With r2SCAN+U, we obtain for rhombohedral Ba4NiO6 (R-3c) a hole polaron coupling constant (Froehlich alpha) of 3.12, a polaron binding energy for holes of 145 meV, a m* (hole polaron) of 2.8 m_e and an averaged LO-phonon energy ELO of 45 meV.
Calculations on GaGeTe (R-3m) with r2SCAN+rVV10 and r2SCAN yield a hole polaron coupling constant (Froehlich alpha) of 0.143, a polaron binding energy for holes of 3.4 meV, a m* (hole polaron) of 0.19 m_e and an averaged LO-phonon energy ELO of 24 meV.
Calculations on monoclinic Pb5Zr4TiO15 (Cm) with DFT (r2SCAN) yield a hole polaron coupling constant (Froehlich alpha) of 2.45, a polaron binding energy for holes of 155 meV, a m* (hole polaron) of 1.6 m_e and an averaged LO-phonon energy ELO of 61 meV.
Calculations on trigonal W2MoSe2S4 (P3m1) with r2SCAN+rVV10 and r2SCAN yield a hole polaron coupling constant (Froehlich alpha) of 0.017, a polaron binding energy for holes of 0.64 meV and a m* (hole polaron) of 0.83 m_e.